First-principles data

the ilmenite-type nickel(II) titanate (0001) surface (18.1-Å-thick slab) was studied in PBEsol, where its highest spin magnetic moment among all atomic sites equals 1.466 μ_B.

Ca2ScIr2 [Immm, no. 71] was studied in r²SCAN, where its calculated density equals 7.63 g/cm³, its E_coh equals 5.07 eV/atom and its Fermi-level density of states equals 0.45 per eV per atom.